DFT results

- hexagonal hafnium molybdenum nitride HfMoN<sub>2</sub> (P-6m2, hexagonal): r2SCAN cell volume V 50.26 Å³, number of formula units Z 1